Formula & Space group & System & Method & Remark & E_bind (energy cost of separating the pair) for S_O^{0} + Si_Hf^{2-} -> (S_O-Si_Hf)^{2-} [eV] \\
\hline
monoclinic HfO2 & P21/c & S on O's site next to Si on Hf's site & PBE0 & some electrons of S_O–Si_Hf(-2) may be the host's own; some electrons of Si_Hf(-2) may be the host's own; a level of S_O–Si_Hf may be missing & 1.05 \\